DFT results

We ran r2SCAN+rVV10 on C24H32N8O6S2 (space group P-1, #2) and found that its electron mass (at 5° from b) is 12 m_e and its electron mass (at 18° from the normal to the bc plane) is 20 m_e.
We ran DFT-HSE06 on Fe12V5O26(PO4) (space group C2, #5) and found that its mean altermagnetic splitting in HSE06 is 0.050 eV.
When Fe5Ni6Pd (space group Cmmm) is calculated with DFT-r2SCAN, the elastic constant (C44) is 110 GPa, the elastic constant (C55) is 116 GPa and the elastic constant (C66) is 115 GPa.
We ran DFT-r2SCAN on monoclinic strontium zinc tungstate (at 300 kelvin) and found that its frequency below which heat is carried (50%) is 64 cm-1 and its frequency below which heat is carried (90%) is 347 cm-1.
When NaPdBr4 (sodium palladium bromide) (space group P21/c, #14) is calculated with DFT-HSE06, the calculated layer band gap is 1.66 eV.
We ran SCAN on NaNO2 (space group Imm2) and found that its elastic constant C33 is 79.2 GPa, its elastic constant C44 is 16.3 GPa and its elastic constant C66 is 10.5 GPa.
When Ir3Te4S2 (space group C2/m, #12) is calculated with DFT-r2SCAN, the interband ε2 (0.5 eV) is 0.28, the interband ε2 (0.75 eV) is 11, the interband ε2 (1 eV) is 20, the interband ε2 (1.25 eV) is 15, the interband ε2 (1.5 eV) is 13 and the interband ε2 (2 eV) is 15.
We ran DFT-r2SCAN on Sc2PtCu2 intermetallic (space group Immm, #71) and found that its colour CIELAB (L*) is 76, its colour CIELAB (a*) is 2, its colour CIELAB (b*) is 9 and its colour CIELAB (C*) is 9.
When Ba2Zn2(PO4)2(TeO3) (space group P21/c, #14) is calculated with r2SCAN+SOC, the valence spin splitting is 0.00 meV, the valence spin splitting coefficient α is 0.00 eV Å, the conduction spin splitting is 0.00 meV and the conduction spin splitting coefficient α is 0.00 eV Å.
We ran DFT-PBEsol on the (10-10) facet of FrRb2Br3 (francium rubidium bromide) (space group P-3m1, #164) (12.8 Å thin film) and found that its surface energy is 0.29 J/m2.
When ZnIn3PSe4 (space group P1, #1) is calculated with DFT-HSE06, the volume is 27.5 Å³/atom.
We ran PBE0 on Y on Hf's site next to interstitial H in HfO2 (space group Pca21) and found that its transition level above valence band (+1/0) is 0.83 eV and its transition level above valence band (0/-2) is 4.47 eV.
We ran DFT-r2SCAN on BaLaAg2 intermetallic (space group Pmn21, #31) and found that its unscreened plasma energy of free electrons is 2.50 eV, its least unscreened plasma energy over polarisations is 2.19 eV, its lowest plasmon is 9.36 eV, its plasmonic quality −ε1/ε2 at 633 nm is 0.32, its sunlight absorbed by an opaque piece is 42 % and its daylight through a 10 nm film is 40 %.
We ran r2SCAN+U on NiTiTeO6 (space group P-31c, #163) and found that its bulk modulus is 150 GPa.
When Fr2HgO2 (francium mercury oxide) (space group R-3m, #166) is calculated with DFT-r2SCAN, the volume is 36.7 Å³/atom.
When W2(HPO4)3(PO4) (space group P1) is calculated with r2SCAN+U shifted to the HSE06 gap, the calculated onset above band gap is 0.17 eV, the onset of direct absorption at 10 per μm is 3.94 eV, the direct absorption at 589 nm is 1.8 per μm and the efficiency of an ideal solar cell 0.5 μm thick by direct absorption is 20.4 %.
We ran DFT-r2SCAN on LuAuSi (lutetium gold silicide) (space group P-6m2, #187) and found that its interband ε2 (3 eV) is 13 and its interband ε2 (5 eV) is 9.5.
We ran r2SCAN+U on lithium vanadium fluorophosphate (space group P-1, #2) (at 300 kelvin) and found that its lattice thermal conductivity (a) is 3.2 W/(m K), its lattice thermal conductivity (b) is 5.0 W/(m K) and its lattice thermal conductivity (c) is 3.2 W/(m K).
When Sc3RhPtGa3Ge (space group P-6, #174) is calculated with DFT-r2SCAN, the electrons per atom (filled shells, Ge 4p) is 3.2 and the band centre from the Fermi level (filled shells, Ge 4p) is -2.86 eV.
When CuCrO2 (space group Cmcm) is calculated with PBEsol+DMFT, the largest lasting moment of a d shell in the paramagnet is 2.886 μB and the largest instantaneous moment of a d shell is 3.037 μB.
We ran DFT-r2SCAN on DyPS4 (space group I41/acd, #142) (at 600 kelvin) and found that its lattice thermal conductivity within one 100 nm grain (a) is 0.68 W/(m K), its lattice thermal conductivity within one 100 nm grain (b) is 0.68 W/(m K) and its lattice thermal conductivity within one 100 nm grain (c) is 0.76 W/(m K).
When CaCu2O4 (calcium copper oxide) (space group Pmna, #53) is calculated with r2SCAN+SOC, the valence spin splitting is 0.00 meV, the valence spin splitting coefficient α is 0.00 eV Å, the conduction spin splitting is 0.00 meV and the conduction spin splitting coefficient α is 0.00 eV Å.
We ran DFT-r2SCAN on the (001) facet of Pb4La2O7 (lead lanthanum oxide) (space group P-1, #2) and found that its surface ionization energy is 4.94 eV.
We ran DFT-r2SCAN on Hf2Ti3P2 (hafnium titanium phosphide) (space group C2/m, #12) and found that its volume is 16.5 Å³/atom.